Calculated properties

Ca$_{6}$GaN$_{5}$ [P6$_{3}$/mcm, #193] was studied in DFT-r2SCAN, where its energy spacing of the two uppermost valence bands equals 0.00 eV.

Within DFT-r2SCAN, tetragonal potassium zinc actinium fluoride (KZn₂AcF₈) [I-4] is found to have an energy spacing of the two uppermost valence bands of 0.11 eV.